crystal  symmetry  method  remark  result
AgCaIO$_6$Sr  #4  HSE06 hybrid DFT  -  total spin moment 0.00 μB/formula unit
FeTaZr$_2$  #99  DFT-LDA  -  magnetic moment 0.62 μB per formula unit
PuSe$_8$Tl$_4$Y$_3$  #166  r2SCAN+rVV10  -  magnetic moment 0.00 μB/formula unit
Ba4LaCrTi4O15  Cmmm  r2SCAN+U  -  total spin moment 0.00 μB/formula unit
In$_2$O$_9$Ti$_4$  #2  r2SCAN+rVV10  -  net moment 0.00 μB per formula unit
cubic iron monogermanide  -  r2SCAN meta-GGA  -  magnetic moment per formula unit 0.00 μB
L12 scandium trialuminide  -  r2SCAN meta-GGA  -  magnetic moment per formula unit 0.00 μB
CaCl$_5$Fe  #15  HISS  not the ground state  net moment 5.00 μB/formula unit
Y3Co6Ga2  Im-3m  DFT (PBE)  -  total magnetic moment 4.69 μB/formula unit
CHfInV  #187  r2SCAN meta-GGA  -  magnetic moment 0.00 μB/formula unit
CCr$_3$N  #63  r2SCAN meta-GGA  the magnetic order is undecided  net moment per formula unit 2.89 μB
EuAl4  I4/mmm  r2SCAN+rVV10  -  net moment per formula unit 7.04 μB
FeNi$_6$Pt  #25  DFT (PBE)  another spin order may be lower  magnetic moment 7.06 μB per formula unit
FeMn$_2$Si  #119  r2SCAN meta-GGA  -  magnetic moment per formula unit 1.2 μB
BaBr$_8$K$_6$  #225  r2SCAN+rVV10  -  magnetic moment 0.00 μB per formula unit
Cu$_2$Na$_2$Se$_4$Ti  #132  r2SCAN+rVV10  -  total spin moment 0.00 μB/formula unit
S$_2$Se$_2$TaV  #156  DFT-LDA  another spin order may be lower  magnetic moment 0.73 μB/formula unit
Bi$_2$La$_4$Sb$_2$TiZr$_3$  #5  r2SCAN+D3(BJ)-ATM  another spin order may be lower  net moment 4.40 μB/formula unit
Pt$_2$S$_6$V  #164  TPSS  another spin order may be lower  total magnetic moment 1.1 μB per formula unit
SbTe$_3$Y$_4$  #221  r2SCAN meta-GGA  -  magnetic moment 0.00 μB per formula unit
VReS2Te2  P-6m2, no. 187  r2SCAN+rVV10  another spin order may be lower  total spin moment 1.14 μB per formula unit
NiGa2O4  Imma  LDA+U  other calculations of this phase find no net moment  magnetic moment 2.00 μB/formula unit
Sr6PtHg3  Immm  r2SCAN meta-GGA  -  magnetic moment 0.00 μB/formula unit
Na$_2$Se$_2$Zn  #72  DFT (PBEsol)  -  magnetic moment 0.00 μB per formula unit
O$_2$Ta$_3$  #123  r2SCAN meta-GGA  -  net moment 0.00 μB/formula unit
Na3AsS4  Cmc21  r2SCAN meta-GGA  -  magnetic moment 0.00 μB/formula unit
ZnCoAl4O8  F-43m  DFT (PBEsol)  other calculations of this phase find no net moment  total spin moment 3.00 μB per formula unit
In16Mo8O47Se  Pm  r2SCANh  -  magnetic moment 0.00 μB/formula unit
MnFeAlB2  C2/m  r2SCAN meta-GGA  another spin order may be lower  magnetic moment 2.42 μB per formula unit
AgAl$_2$SiSr  #107  DFT (PBE)  -  total magnetic moment 0.00 μB per formula unit
Sc$_2$Sn$_7$  #119  DFT (PBEsol)  -  net magnetic moment 0.00 μB per formula unit
manganese(IV) oxide  #102  DFT (PBEsol)  -  magnetic moment per formula unit 0.00 μB